compound  symmetry  system  method  remark  result
orthorhombic HoSeF  Pnma  T = 600 K  DFT-r2SCAN  -  lattice contribution to the thermal conductivity 2.1 W/m·K; κL (isotopically pure) 2.1 W/m·K; phonon thermal conductivity for a grain size of 100 nm 1.7 W/m·K; lattice thermal diffusivity (D_lat) 1.1 mm²/s; volumetric heat capacity at constant volume 1.93 MJ/(m³ K); mode-heat-capacity-weighted average anharmonic linewidth as a percentage of frequency 6.9
tetragonal Ca₂Ge₇O₁₆  P4̄b2  O vacancy, most favourable growth environment for this defect, position 8i, (x, y, z) = (0.0, 0.38, 0.25)  r2SCAN with HSE06 band edges  further charges may be stable  formation energy (charge +2, Fermi level at VBM) -4.36 eV; formation energy (charge +1, Fermi level at VBM) -1.23 eV; formation energy (charge 0, Fermi level at VBM) 1.22 eV